Crystal, Symmetry, System, Functional, Result
Cr(SO4)F, C2/c, 600 K, r2SCAN+U, lattice thermal conductivity κ_L of an individual 100 nm crystallite along the a axis 3.4 W/m-K; phonon thermal conductivity in the b direction inside one 100 nm grain 1.4 W/m-K; c-axis lattice thermal conductivity of a single 100 nm grain 3.1 W/m-K
Fr2LiPuI6, Fm-3m, -, r2SCAN+U, principal EFG component V_zz at the I site 16.4 ×10²¹ V/m²; electric field gradient asymmetry η at the iodine nucleus 0.05; magnitude of the I quadrupole coupling constant 272 MHz; highest zero-field quadrupole resonance frequency of the I nuclei 81.7 MHz
PtSi64, P-43m, -, DFT (r2SCAN), average Bader volume per Pt atom 20.6 Å³; average Bader volume per Si atom 20.0 Å³
C14H19BO4, P21, -, r2SCAN+rVV10, average C Bader charge 0.14 e; average H Bader charge 0.04 e; average B Bader charge 2.28 e; average O Bader charge -1.27 e
Mg2Ir2Al, Immm, -, DFT (r2SCAN), principal EFG component V_zz at the Mg site -1.77 ×10²¹ V/m²; electric field gradient asymmetry η at the magnesium nucleus 0.32; magnitude of the Mg quadrupole coupling constant 8.52 MHz; highest zero-field quadrupole resonance frequency of the Mg nuclei 2.51 MHz; principal EFG component V_zz at the Al site 6.66 ×10²¹ V/m²; electric field gradient asymmetry η at the aluminum nucleus 0.55
CaLuCuSe3, Cmcm, -, DFT (r2SCAN), principal EFG component V_zz at the Ca site -1.34 ×10²¹ V/m²; electric field gradient asymmetry η at the calcium nucleus 0.71; magnitude of the Ca quadrupole coupling constant 1.32 MHz; highest zero-field quadrupole resonance frequency of the Ca nuclei 0.268 MHz; principal EFG component V_zz at the Lu site 4.35 ×10²¹ V/m²; electric field gradient asymmetry η at the lutetium nucleus 0.12
BaFeN3, C2/m, -, DFT (r2SCAN), d_NN(N–N) 1.17 Å; Fe–N nearest-neighbor distance 1.75 Å; Ba–N nearest-neighbor distance 2.75 Å
FeAl3Si2(001) [Pbcn] grown on CuI(100) [F-43m], -, -, r2SCAN+rVV10, shortest nearest-neighbour distance across the interface 2.39 Å; interface dipole Δ -0.666 eV
Sr2CaGeO, P4/mmm, -, DFT (r2SCAN), density of states at the Fermi energy 0.009 per eV per atom
K2SrUSe4, P2/m, -, r2SCAN+rVV10, U magnetic moment 2.01 μ_B
Y2Ni2Pt5Zn, P4/mbm, -, DFT (r2SCAN), density of states at the Fermi energy 0.56 per eV per atom
Ba2VInAl2S8, P-42m, cell parameters taken from Sr2VInAl2S8, DFT (r2SCAN), magnetic moment per atom 0.14 μ_B/atom